| crystal | space group | system | method | remark | result |
|---|---|---|---|---|---|
| Ag2GaAlTe4 | I-4 | Al_Ga center, in the growth environment that most promotes this defect | r2SCAN+rVV10 with HSE06 band edges | - | defect formation energy of the 0 charge state for EF at the valence band edge 0.00 eV |
| CsCuUSe3 | Cmcm | - | r2SCAN+rVV10 | - | modulus of the copper nuclear quadrupole coupling e²Qq/h 3.09 MHz; highest pure quadrupole resonance frequency of copper 1.60 MHz |
| GaNbO2 | P2_1 | without spin polarization | r²SCAN | - | ρ 5.89 g/cm³; E_coh 5.79 eV/atom; DOS at the Fermi level 0.096 per eV per atom |
| SrCaMoO5 | P2_12_12_1 | - | r2SCAN+rVV10 | - | ρ 4.52 g/cm³; energy relative to the most stable decomposition products 15 meV atom⁻¹; E_coh 5.96 eV/atom |
| K3Sm3NpS8 | R-3m | - | r2SCAN+rVV10 | - | net moment of the non-4f electrons 0.00 μB per formula unit |
| Pt5GaSi | P4/mmm | - | r²SCAN | - | bulk modulus B0 233 GPa |
| Bi2OTe2 | Cmc2_1 | - | GGA-PBEsol | doubtful | electron effective mass 0.19 m_e |
| Ba2CaPaO6 | P2_1/c | - | HSE | - | largest absolute integrated magnetization in any O atomic sphere 0.17 μ_B |